Simulation summary

According to r2SCAN meta-GGA, MgScLa6 in No. 123 has a logarithmic volume derivative of the magnetic moment of 3.81 and a bulk modulus of 26.5 GPa.

At the r2SCAN meta-GGA level, Cu3OF5 in No. 2 shows a logarithmic volume derivative of the magnetic moment of 0.15 and a bulk modulus of 79.9 GPa.

At the r2SCAN meta-GGA level, Mn3GeN in No. 140 shows a logarithmic volume derivative of the magnetic moment of 0.90 and a bulk modulus of 102 GPa.

According to r2SCAN meta-GGA, MnTi3 in No. 123 has a logarithmic volume derivative of the magnetic moment of 3.04 and a bulk modulus of 127 GPa.

At the r2SCAN meta-GGA level, Ir3NiSc4 in No. 139 shows a logarithmic volume derivative of the magnetic moment of 12.8 and a bulk modulus of 161 GPa.

According to r2SCAN meta-GGA, Pt2FeSc in No. 123 has a logarithmic volume derivative of the magnetic moment of 0.60 and a bulk modulus of 175 GPa.

According to r2SCAN+rVV10, BiZnSr3 in No. 12 has a logarithmic volume derivative of the magnetic moment of 1.88 and a bulk modulus of 23.8 GPa.

According to r2SCAN meta-GGA, In4Co2Zr4Mg in No. 10 has a logarithmic volume derivative of the magnetic moment of 1.82 and a bulk modulus of 89.5 GPa.

According to r2SCAN meta-GGA, PtNi3Ca2Ge4 in No. 115 has a logarithmic volume derivative of the magnetic moment of 1.49 and a bulk modulus of 110 GPa.

At the r2SCAN meta-GGA level, Pt4RhW in No. 47 shows a logarithmic volume derivative of the magnetic moment of 3.00 and a bulk modulus of 284 GPa.

At the r2SCAN meta-GGA level, Ti5Ir in Cmmm shows a logarithmic volume derivative of the magnetic moment of 2.07 and a bulk modulus of 137 GPa.

At the r2SCAN meta-GGA level, Ga3Mn5Ge2 in No. 63 shows a logarithmic volume derivative of the magnetic moment of 1.23 and a bulk modulus of 64.3 GPa.